[TPSS] Ge₂O₆ScTa (space group Fm-3m): unit cell volume (Z = 4) = 518.0 Å³
[rev-vdW-DF2] ZnTe (zinc telluride) (space group P-3m1): unit cell volume = 114.2 Å³, number of formula units Z = 2
[PBEsol] Ga₂Hf₃ (space group P4/mbm): unit cell volume (10 atoms) = 186.8 Å³
[PBE] FeLaSi (space group I4₁md): unit cell volume (Z = 4) = 249.5 Å³, volume per atom = 20.79 Å³
[PBEsol] CuIr (space group P-6m2): unit cell volume = 26.10 Å³, number of atoms in the cell = 2, volume per atom = 13.05 Å³
[PBEsol] C₄GeSi₁₄Sn (space group Pm): unit cell volume = 334.4 Å³, number of formula units Z = 1
[HSE06] cotunnite (PbCl2) (space group Pnma): unit cell volume = 331.1 Å³, number of formula units Z = 4, volume per atom = 27.59 Å³
[r²SCAN+rVV10] AsGa₂Sb (space group I-42d): unit cell volume = 405.1 Å³, number of formula units Z = 4, volume per atom = 25.32 Å³
[r²SCAN+rVV10] Br₁₅La₂Tl₃ (space group R32): unit cell volume (hexagonal axes) = 3691 Å³, number of atoms in the cell = 60
[r²SCAN+U] B₁₅Co₈GaO₃₂ (space group P1): unit cell volume (56 atoms) = 453.0 Å³
[HISS] AlCaCu (space group P-62m): unit cell volume (9 atoms) = 183.6 Å³, volume per atom = 20.40 Å³
[MACE-MPA-0 (machine-learned potential)] Ag₃Sn (space group Pm-3m): unit cell volume (4 atoms) = 78.34 Å³
[HSE06] BaO₆PbTi₂ (space group P4mm): unit cell volume (10 atoms) = 129.1 Å³
[r2SCAN] Ge₅Si₄Sn (space group I-4): unit cell volume = 450.9 Å³, number of formula units Z = 2
[SCAN+rVV10] La₂O₅Sn (space group Pbam): unit cell volume = 215.5 Å³, number of atoms in the cell = 16
[r2SCAN] Ir₃Ni₂Sr (space group P6/mmm): unit cell volume (Z = 1) = 97.20 Å³, volume per atom = 16.20 Å³